According to r²SCAN, triclinic CuF6Ti (space group P-1) has a heat capacity Cv at 50 K of 32.8 J/(mol K), a heat capacity Cv at 100 K of 81.6 J/(mol K), a heat capacity Cv at 200 K of 138.4 J/(mol K), a heat capacity Cv at 298 K of 164.8 J/(mol K), a heat capacity Cv at 600 K of 188.8 J/(mol K) and a heat capacity Cv at 1000 K of 196.0 J/(mol K).
According to r²SCAN+rVV10, glassy As22Ge15Te63 (remark: a learned potential made the glass) has a vibrational entropy (300 K) of 5.63 k_B per atom and an energy of zero-point motion of 20.8 meV per atom.
According to PBEsol+DMFT, antiperovskite CTi3Tl has a Sommerfeld constant of 12.280 mJ/(mol K²).
At the r²SCAN level, monoclinic Pt2Rh2Zn (space group C2/m) shows an energy above the convex hull of 44 meV per atom, a crystal binding energy relative to isolated atoms of 4.97 eV per atom, a total density of states (TDOS) at EF of 0.86 per eV per atom, an unrenormalized Sommerfeld coefficient γ0 of 10.15 mJ/(mol K²), a density of 15.39 g/cm3 and a formation enthalpy with spin-orbit coupling of -0.225 eV per atom.
At the r²SCAN level, Ba3Pd4Ge4 (space group Immm) shows an energy above the convex hull of 51 meV per atom, a crystal binding energy relative to isolated atoms of 4.18 eV per atom, a total density of states (TDOS) at EF of 0.51 per eV per atom, an unrenormalized Sommerfeld coefficient γ0 of 13.2 mJ/(mol K²) and a density of 7.11 g/cm3.
At the PBEsol+DMFT level, Ru2Ir3Zn (space group P4/mmm) shows a Sommerfeld constant of 10.644 mJ/(mol K²).
At the r²SCAN level, YRuAl (space group Pnma) shows an energy above the convex hull of 9 meV per atom, a crystal binding energy relative to isolated atoms of 5.26 eV per atom, a total density of states (TDOS) at EF of 0.64 per eV per atom, an unrenormalized Sommerfeld coefficient γ0 of 4.50 mJ/(mol K²) and a density of 6.35 g/cm3.
According to PBEsol+DMFT, TiAl2Si (space group I4/mmm) (on the lattice of ZrAl2Si) has a Sommerfeld constant of 6.120 mJ/(mol K²).
At the r²SCAN level, rhombohedral ordered Zr0.75Ti0.25Sb (space group R3) shows an energy above the convex hull of 34 meV per atom, a crystal binding energy relative to isolated atoms of 4.71 eV per atom, a total density of states (TDOS) at EF of 0.47 per eV per atom, an unrenormalized Sommerfeld coefficient γ0 of 2.20 mJ/(mol K²), a density of 7.59 g/cm3 and a formation enthalpy with spin-orbit coupling of -0.718 eV per atom.
According to r²SCAN+U+rVV10, triclinic F4Mo (space group P1) has a heat capacity Cv at 50 K of 16.0 J/(mol K), a heat capacity Cv at 100 K of 42.0 J/(mol K), a heat capacity Cv at 200 K of 80.5 J/(mol K), a heat capacity Cv at 298 K of 99.5 J/(mol K), a heat capacity Cv at 600 K of 117.0 J/(mol K) and a heat capacity Cv at 1000 K of 122.0 J/(mol K).
According to r²SCAN+rVV10, orthorhombic LaRuSb3 (space group Pbcm) has an energy above the convex hull of 70 meV per atom, a crystal binding energy relative to isolated atoms of 4.58 eV per atom, a total density of states (TDOS) at EF of 0.50 per eV per atom, an unrenormalized Sommerfeld coefficient γ0 of 5.85 mJ/(mol K²), a density of 8.09 g/cm3 and a formation enthalpy with spin-orbit coupling of -0.715 eV per atom.
According to r²SCAN, orthorhombic Ge3In8Sr3 (space group Immm) has an energy above the convex hull of 111 meV per atom, a crystal binding energy relative to isolated atoms of 2.91 eV per atom, a total density of states (TDOS) at EF of 0.39 per eV per atom, an unrenormalized Sommerfeld coefficient γ0 of 12.9 mJ/(mol K²) and a density of 6.18 g/cm3.
According to GGA-PBEsol, cubic Cu2ZnZr (space group Fm-3m) has a lowest zone-center optical phonon frequency (negative if imaginary) of 136.9 cm^-1, an orientation-averaged linear thermal expansion coefficient αL(300 K) of 12.68 ×10⁻⁶ K⁻¹, an overall Grueneisen parameter (T = 300 K) of 1.902, a constant-pressure heat capacity at room temperature of 98.16 J/(mol K) and a third-law entropy at 298.15 K of 143.68 J/(mol K).
According to r²SCAN+rVV10, RbKS (space group Pnma) has a phonon entropy Sph(50 K) of 22.5 J/(mol K), a phonon entropy Sph(100 K) of 55.5 J/(mol K), a phonon entropy Sph(200 K) of 100.8 J/(mol K), a phonon entropy Sph(298 K) of 129.3 J/(mol K), a phonon entropy Sph(600 K) of 180.6 J/(mol K) and a phonon entropy Sph(1000 K) of 218.7 J/(mol K).
At the r²SCAN+rVV10 level, trigonal InSeSn (space group P-3m1) shows a phonon entropy Sph(50 K) of 27.9 J/(mol K), a phonon entropy Sph(100 K) of 59.4 J/(mol K), a phonon entropy Sph(200 K) of 103.5 J/(mol K), a phonon entropy Sph(298 K) of 132.0 J/(mol K), a phonon entropy Sph(600 K) of 183.3 J/(mol K) and a phonon entropy Sph(1000 K) of 221.1 J/(mol K).
At the r²SCAN level, Ti5Co4Pd (space group P4/mmm) shows an energy above the convex hull of 21 meV per atom, a crystal binding energy relative to isolated atoms of 5.06 eV per atom, a total density of states (TDOS) at EF of 0.81 per eV per atom, an unrenormalized Sommerfeld coefficient γ0 of 19.2 mJ/(mol K²) and a density of 6.99 g/cm3.
According to r²SCAN, harmonic, monoclinic Al5Ga6MgNb3O24 (space group Cm) has a ratio of the frequencies just above and just below the lowest phonon gap in r2SCAN (1 for a gapless spectrum) of 1, a ZPVE (r²SCAN) of 78.5 meV per atom and a r2SCAN vibrational entropy at 298 K of 593 J/(mol K).
At the r²SCAN level, orthorhombic CoSr5 (space group Pnma) shows an energy above the convex hull of 180 meV per atom, a crystal binding energy relative to isolated atoms of 2.10 eV per atom, a total density of states (TDOS) at EF of 0.77 per eV per atom, an unrenormalized Sommerfeld coefficient γ0 of 10.86 mJ/(mol K²) and a density of 2.94 g/cm3.
At the r²SCAN level, TiTaMnRu (space group F-43m) shows an energy above the convex hull of 57 meV per atom, a crystal binding energy relative to isolated atoms of 5.97 eV per atom, a total density of states (TDOS) at EF of 0.25 per eV per atom, an unrenormalized Sommerfeld coefficient γ0 of 2.36 mJ/(mol K²), a density of 11.12 g/cm3 and a formation enthalpy with spin-orbit coupling of -0.433 eV per atom.
According to r²SCAN, tetragonal PPt5Ti (space group P4/mmm) has an energy above the convex hull of 4 meV per atom, a crystal binding energy relative to isolated atoms of 5.94 eV per atom, a total density of states (TDOS) at EF of 0.50 per eV per atom, an unrenormalized Sommerfeld coefficient γ0 of 8.19 mJ/(mol K²), a density of 16.45 g/cm3 and a formation enthalpy with spin-orbit coupling of -0.696 eV per atom.
According to r²SCAN, TiIr2Zn (space group Fm-3m) has an energy above the convex hull of 0.0 meV per atom, a crystal binding energy relative to isolated atoms of 5.90 eV per atom, a total density of states (TDOS) at EF of 0.08 per eV per atom, an unrenormalized Sommerfeld coefficient γ0 of 0.72 mJ/(mol K²), a density of 14.7 g/cm3 and a formation enthalpy with spin-orbit coupling of -0.780 eV per atom.
At the r²SCAN level, tetragonal Co4GaGe3Y2 (space group P-4m2) shows an energy above the convex hull of 69 meV per atom, a crystal binding energy relative to isolated atoms of 4.63 eV per atom, a total density of states (TDOS) at EF of 0.71 per eV per atom, an unrenormalized Sommerfeld coefficient γ0 of 16.8 mJ/(mol K²) and a density of 7.37 g/cm3.
At the r²SCAN level, tetragonal AlFe2Mn (space group P4/mmm) shows an energy above the convex hull of 37 meV per atom, a crystal binding energy relative to isolated atoms of 4.19 eV per atom, a total density of states (TDOS) at EF of 0.59 per eV per atom, an unrenormalized Sommerfeld coefficient γ0 of 5.56 mJ/(mol K²) and a density of 6.37 g/cm3.
At the r²SCAN+U level, orthorhombic Bi2MnO8Ru (space group Cmmm) shows an energy above the convex hull of 141 meV per atom, a total density of states (TDOS) at EF of 0.16 per eV per atom, an unrenormalized Sommerfeld coefficient γ0 of 4.4 mJ/(mol K²), a density of 7.78 g/cm3 and a formation enthalpy with spin-orbit coupling of -1.207 eV per atom.
According to r²SCAN, tetragonal CuFSSr (space group P4/nmm) has a phonon entropy Sph(50 K) of 15.6 J/(mol K), a phonon entropy Sph(100 K) of 46.0 J/(mol K), a phonon entropy Sph(200 K) of 97.2 J/(mol K), a phonon entropy Sph(298 K) of 132.8 J/(mol K), a phonon entropy Sph(600 K) of 200.0 J/(mol K) and a phonon entropy Sph(1000 K) of 250.4 J/(mol K).
At the PBEsol+DMFT level, rhombohedral Co3Ni (space group R-3m) shows a Sommerfeld constant of 55.44 mJ/(mol K²).
According to r²SCAN, orthorhombic BaIn3Ir2 (space group Cmcm) has an energy above the convex hull of 5 meV per atom, a crystal binding energy relative to isolated atoms of 4.32 eV per atom, a total density of states (TDOS) at EF of 0.45 per eV per atom, an unrenormalized Sommerfeld coefficient γ0 of 6.42 mJ/(mol K²), a density of 10.17 g/cm3 and a formation enthalpy with spin-orbit coupling of -0.399 eV per atom.
At the PET-MAD, harmonic, at constant volume, on a structure that the potential relaxed and DFT didn't level, orthorhombic HfMg4N4 (space group Pnnm) shows a constant-volume heat capacity CV at 298 K (MLIP, harmonic approximation) of 167.4 J/(mol K).
At the PBEsol+DMFT level, tetragonal Ni2Sb2Sr (space group P4/nmm) shows a Sommerfeld constant of 9.205 mJ/(mol K²).
According to r²SCAN, tetragonal Bi2ClGdO4 (space group P4/mmm) has a phonon entropy Sph(50 K) of 24.8 J/(mol K), a phonon entropy Sph(100 K) of 74.4 J/(mol K), a phonon entropy Sph(200 K) of 158.4 J/(mol K), a phonon entropy Sph(298 K) of 222.4 J/(mol K), a phonon entropy Sph(600 K) of 350.4 J/(mol K) and a phonon entropy Sph(1000 K) of 449.6 J/(mol K).
At the PBEsol+DMFT level, tetragonal CoPd2RuSi2 (space group P-4m2) shows a Sommerfeld constant of 31.716 mJ/(mol K²).
According to r²SCAN, rhombohedral Ag8Ca3Sn (space group R3m) has an energy above the convex hull of 66 meV per atom, a crystal binding energy relative to isolated atoms of 2.94 eV per atom, a total density of states (TDOS) at EF of 0.30 per eV per atom, an unrenormalized Sommerfeld coefficient γ0 of 8.5 mJ/(mol K²), a density of 7.15 g/cm3 and a formation enthalpy with spin-orbit coupling of -0.240 eV per atom.